Computed values

[r2SCAN+DMFT at 600 K with a fixed double counting] Rb2CrSe3 in Cmcm, double counting: fixed, kelvin: 600: magnetic ions' share of the states at the poorer edge of the gap by DMFT, taken as 0 if there is no gap or a wide band sets it = 0.00 %
[r2SCAN+DMFT at 600 K with a fixed double counting] Ba4Ir2O9 in P321, double counting: fixed, kelvin: 600: magnetic ions' share of the states at the poorer edge of the gap by DMFT, taken as 0 if there is no gap or a wide band sets it = 0.00 %
[PBEsol+DMFT at 600 K with a fixed double counting] ordered CrAs0.5P0.5 in Pmmn, double counting: fixed, kelvin: 600: magnetic ions' share of the states at the poorer edge of the gap by DMFT, taken as 0 if there is no gap or a wide band sets it = 0.00 %
[r2SCAN+DMFT at 600 K with a fixed double counting] MoPd5Te in P4/mmm, double counting: fixed, bands: r2scan, kelvin: 600: magnetic ions' share of the states at the poorer edge of the gap by DMFT, taken as 0 if there is no gap or a wide band sets it = 0.00 %
[PBEsol+DMFT at 600 K with a fixed double counting] Fe2PdSb6 in Pnnm, double counting: fixed, kelvin: 600: magnetic ions' share of the states at the poorer edge of the gap by DMFT, taken as 0 if there is no gap or a wide band sets it = 0.00 %
[r2SCAN+DMFT at 600 K with U = 6 eV and a fixed double counting] MnCu2Ag in Fm-3m, u: 6.0, double counting: fixed, bands: r2scan, kelvin: 600: magnetic ions' share of the states at the poorer edge of the gap by DMFT, taken as 0 if there is no gap or a wide band sets it = 0.00 %
[r2SCAN+DMFT at 600 K] Zr2TiN2 in C2/m: magnetic ions' share of the states at the poorer edge of the gap by DMFT, taken as 0 if there is no gap or a wide band sets it = 0.00 %
[PBEsol+DMFT at 600 K] NaBaNb2O6 in P4/mmm, double counting: following, bands: pbesol, kelvin: 600: magnetic ions' share of the states at the poorer edge of the gap by DMFT, taken as 0 if there is no gap or a wide band sets it = 0.00 %
[r2SCAN+DMFT at 600 K with no U on the anions] NiV2Te2O10 in P-1, double counting: following, bands: r2scan, kelvin: 600: magnetic ions' share of the states at the poorer edge of the gap by DMFT, taken as 0 if there is no gap or a wide band sets it = 4 %
[PBEsol+DMFT at 600 K with J = 0 eV and a fixed double counting] Co2Ni in Fd-3m, j: 0.0, double counting: fixed, bands: pbesol, kelvin: 600: magnetic ions' share of the states at the poorer edge of the gap by DMFT, taken as 0 if there is no gap or a wide band sets it = 0.00 %
[r2SCAN+DMFT at 600 K with a fixed double counting] Co12Zn3InN3 in R-3m, double counting: fixed, kelvin: 600: magnetic ions' share of the states at the poorer edge of the gap by DMFT, taken as 0 if there is no gap or a wide band sets it = 0.00 %
[PBEsol+DMFT at 600 K with a fixed double counting] C15 TaCo2: magnetic ions' share of the states at the poorer edge of the gap by DMFT, taken as 0 if there is no gap or a wide band sets it = 0.00 %